{"formula": "Re4Si2Sm", "sg": "No. 136", "xc": "r2SCAN", "remark": "4f levels left out", "energy above hull (E_hull) [meV per atom]": 18, "electronic DOS g(EF) [per eV per atom]": 0.51, "band-structure Sommerfeld coefficient γ_band [mJ/(mol K²)]": 8.40, "crystal density [g/cc]": 13.96, "formation energy with SOC [eV/atom]": -0.478}
{"formula": "Al5Si", "sg": "P-62m", "xc": "r2SCAN", "energy above hull (E_hull) [meV per atom]": 131, "cohesive energy per atom [eV/atom]": 3.64, "electronic DOS g(EF) [per eV per atom]": 0.39, "band-structure Sommerfeld coefficient γ_band [mJ/(mol K²)]": 5.52, "crystal density [g/cc]": 2.89}
{"formula": "C2Li2NaO6", "sg": "No. 2", "xc": "r2SCAN", "energy above hull (E_hull) [meV per atom]": 74, "cohesive energy per atom [eV/atom]": 5.05, "electronic DOS g(EF) [per eV per atom]": 0.51, "band-structure Sommerfeld coefficient γ_band [mJ/(mol K²)]": 13.3, "crystal density [g/cc]": 2.15}
{"formula": "Au2YZn5", "sg": "No. 71", "xc": "r2SCAN", "energy above hull (E_hull) [meV per atom]": 33, "cohesive energy per atom [eV/atom]": 2.68, "electronic DOS g(EF) [per eV per atom]": 0.34, "band-structure Sommerfeld coefficient γ_band [mJ/(mol K²)]": 6.48, "crystal density [g/cc]": 9.56, "formation energy with SOC [eV/atom]": -0.406}